Computed values

PBEsol+DMFT gives YCo2Ge2 in I4/mmm, no. 139 an electronic heat capacity coefficient γ of 9.695 mJ/(mol K²).

PBEsol+DMFT predicts that HfNb3Co8Al4 in Pm-3m, no. 221 has an electronic heat capacity coefficient γ of 106.86 mJ/(mol K²).

PBEsol+DMFT gives Fe3CuSi4 in R3, no. 146 an electronic heat capacity coefficient γ of 34.984 mJ/(mol K²).

PBEsol+DMFT predicts that NiCu5 (10-10) in P-3m1, no. 164 (6.5 Å film) has an electronic heat capacity coefficient γ of 13.782 mJ/(mol K²).